Computed values

DFT-r2SCAN gives TaHf3Sb [No. 12] a worst-axis resistivity scaling figure of merit ρ0 × λ of 48.1 ×10⁻¹⁶ Ω m². DFT-r2SCAN gives Zn3Ni7Y2 [No. 10] a worst-axis resistivity scaling figure of merit ρ0 × λ of 21.7 ×10⁻¹⁶ Ω m². DFT-r2SCAN predicts that Rh3Ru2 [No. 12] has a worst-axis resistivity scaling figure of merit ρ0 × λ of 5.29 ×10⁻¹⁶ Ω m². DFT-r2SCAN gives GaCuFe2 [No. 123] a worst-axis resistivity scaling figure of merit ρ0 × λ of 10.2 ×10⁻¹⁶ Ω m² and a charge-current spin polarization Pj of 58 %. r2SCAN+rVV10 gives PdBi2 [I4/mmm] a worst-axis resistivity scaling figure of merit ρ0 × λ of 14.3 ×10⁻¹⁶ Ω m². DFT-r2SCAN gives ordered Hf0.75Ti0.25Fe [No. 123] a worst-axis resistivity scaling figure of merit ρ0 × λ of 36.4 ×10⁻¹⁶ Ω m². DFT-r2SCAN gives HfZn2Ge [P4/mmm] a worst-axis resistivity scaling figure of merit ρ0 × λ of 12.4 ×10⁻¹⁶ Ω m². r2SCAN+rVV10 gives Bi2Sn3 [No. 71] a worst-axis resistivity scaling figure of merit ρ0 × λ of 16.4 ×10⁻¹⁶ Ω m².